First-principles data

Calculations on In1 Sb2 Zr2 (P4/mbm) with r2SCAN meta-GGA yield an energy above the hull (EAH) of 105 meV atom⁻¹, a cohesive energy of the solid of 4.33 eV atom⁻¹, a N(E_F) of 0.51 per eV per atom, a bare linear specific-heat coefficient γ_b of 6.00 mJ/(mol K²), a volumetric mass density of 7.49 g/cc and a formation energy with SOC of -0.560 eV atom⁻¹.
With r2SCAN meta-GGA, we obtain for Al1 Sb2 Zr1 (Amm2) an energy above the hull (EAH) of 62 meV atom⁻¹, a cohesive energy of the solid of 4.08 eV atom⁻¹, a N(E_F) of 0.27 per eV per atom, a bare linear specific-heat coefficient γ_b of 2.56 mJ/(mol K²), a volumetric mass density of 6.53 g/cc and a formation energy with SOC of -0.492 eV atom⁻¹.
With r2SCAN meta-GGA, we obtain for Cr1 Pt6 Zr1 (P4/mmm) an energy above the hull (EAH) of 9 meV atom⁻¹, a cohesive energy of the solid of 6.12 eV atom⁻¹, a N(E_F) of 0.90 per eV per atom, a bare linear specific-heat coefficient γ_b of 16.88 mJ/(mol K²), a volumetric mass density of 17.48 g/cc and a formation energy with SOC of -0.691 eV atom⁻¹.
Calculations on H1 Na2 O3 P1 (P2₁/c) with r2SCAN meta-GGA yield a S_vib(50 K) of 9.8 J/(mol K), a S_vib(100 K) of 38.5 J/(mol K), a S_vib(200 K) of 93.1 J/(mol K), a S_vib(298 K) of 135.8 J/(mol K), a S_vib(600 K) of 227.5 J/(mol K) and a S_vib(1000 K) of 306.6 J/(mol K).
With r2SCAN meta-GGA, we obtain for Mo2 W1 (Cmcm) an energy above the hull (EAH) of 9 meV atom⁻¹, a cohesive energy of the solid of 6.41 eV atom⁻¹, a N(E_F) of 0.53 per eV per atom, a bare linear specific-heat coefficient γ_b of 3.72 mJ/(mol K²), a volumetric mass density of 13.22 g/cc and a formation energy with SOC of 0.012 eV atom⁻¹.
Calculations on Cu4P3Se4 (P-1) with r2SCAN meta-GGA yield a C_V at 50 K of 92 J/(mol K), a C_V at 100 K of 166 J/(mol K), a C_V at 200 K of 229 J/(mol K), a C_V at 298 K of 251 J/(mol K), a C_V at 600 K of 268 J/(mol K) and a C_V at 1000 K of 272 J/(mol K).
Calculations on Cu2 Ir1 Ti1 (Fm-3m) with PBEsol+DMFT yield a Sommerfeld coefficient γ of 19.012 mJ/(mol K²).
Calculations on Ag2 Cr2 Rh1 S6 (C2/m) with r2SCAN meta-GGA yield a C_V at 50 K of 64 J/(mol K), a C_V at 100 K of 134 J/(mol K), a C_V at 200 K of 217 J/(mol K), a C_V at 298 K of 245 J/(mol K), a C_V at 600 K of 266 J/(mol K) and a C_V at 1000 K of 272 J/(mol K).
Calculations on Ba6 Ca2 Ir3 O18 Ru1 (Cm) with r2SCAN meta-GGA yield an energy above the hull (EAH) of 8 meV atom⁻¹, a cohesive energy of the solid of 5.41 eV atom⁻¹, a N(E_F) of 0.22 per eV per atom, a bare linear specific-heat coefficient γ_b of 15.6 mJ/(mol K²), a volumetric mass density of 7.05 g/cc and a formation energy with SOC of -2.250 eV atom⁻¹.
With r2SCAN meta-GGA, we obtain for Bi1 O6 Sc1 Zn2 (R3) a S_vib(50 K) of 15 J/(mol K), a S_vib(100 K) of 54 J/(mol K), a S_vib(200 K) of 140 J/(mol K), a S_vib(298 K) of 212 J/(mol K), a S_vib(600 K) of 366 J/(mol K) and a S_vib(1000 K) of 488 J/(mol K).
With r2SCAN meta-GGA, we obtain for Co1 Fe1 Hf4 P2 (Pm) an energy above the hull (EAH) of 73 meV atom⁻¹, a cohesive energy of the solid of 6.05 eV atom⁻¹, a N(E_F) of 0.46 per eV per atom, a bare linear specific-heat coefficient γ_b of 8.72 mJ/(mol K²), a volumetric mass density of 11.38 g/cc and a formation energy with SOC of -0.852 eV atom⁻¹.
With PBEsol+DMFT, we obtain for WRuAg2 (Cmcm) (on the lattice of WRuIr2) a Sommerfeld coefficient γ of 7.288 mJ/(mol K²).
Calculations on La2RuC4 (Ibam) with r2SCAN meta-GGA yield an energy above the hull (EAH) of 19 meV atom⁻¹, a cohesive energy of the solid of 6.67 eV atom⁻¹, a N(E_F) of 0.15 per eV per atom, a bare linear specific-heat coefficient γ_b of 2.45 mJ/(mol K²) and a volumetric mass density of 6.40 g/cc.
Calculations on L21 YPd₂In with PBEsol+DMFT yield a Sommerfeld coefficient γ of 4.852 mJ/(mol K²).
Calculations on Al3 Ca3 N5 (P-1) with r2SCAN meta-GGA yield a S_vib(50 K) of 8 J/(mol K), a S_vib(100 K) of 36 J/(mol K), a S_vib(200 K) of 111 J/(mol K), a S_vib(298 K) of 180 J/(mol K), a S_vib(600 K) of 339 J/(mol K) and a S_vib(1000 K) of 471 J/(mol K).
Calculations on Nb3Be2 (P4/mbm) with r2SCAN meta-GGA yield an energy above the hull (EAH) of 0.0 meV atom⁻¹, a cohesive energy of the solid of 5.53 eV atom⁻¹, a N(E_F) of 0.85 per eV per atom, a bare linear specific-heat coefficient γ_b of 10.05 mJ/(mol K²) and a volumetric mass density of 6.92 g/cc.